DFT results

formula & symmetry & theory & result \\
\hline
CsCuFe$_{2}$Cl$_{8}$ & C2/m & r2SCAN+U+rVV10 & unit-cell volume 665.5 Å³; number of atoms in the cell 24 \\
SrAl$_{2}$P$_{2}$ & P6$_{3}$/mmc & TM & cell volume V 223.6 Å³; number of formula units Z 2 \\